First-principles data

According to PET-OMAD-S (machine-learned potential), tetragonal perovskite lead titanate has a volume of the unit cell (5 atoms) of 63.20 Å³.